melt-quenched amorphous Al–Y–Ta–O (25.1 at.% Al, 8 at.% Y, 4.9 at.% Ta and 62 at.% O) by a learned potential → density 4.391 g/cm³, number density 80.799 atoms/nm³, mean coordination of the cations 5.107
melt-quenched amorphous La–Si–O (24.3 at.% La, 13.1 at.% Si and 62.6 at.% O) by a learned potential → density 5.152 g/cm³, number density 65.370 atoms/nm³, mean coordination of the cations 6.098
Ag₁₈Bi₅HfSe₁₈ (space group P1) by r2SCAN+rVV10 → density 7.74 g/cm³, energy above competing phases 83 meV/atom, cohesive energy 3.22 eV/atom, states at Fermi level 0.04 per eV per atom
CaLaTeSe (space group P4/mmm), 1 + 1 superlattice by DFT (r2SCAN) → density 5.196 g/cm³, mean distance to the nearest neighbour 3.090 Å, lattice constant a 4.465 Å, lattice constant c 6.180 Å, mean distance from Se to its 6 nearest neighbours 3.135 Å, mean distance from Te to its 6 nearest neighbours 3.135 Å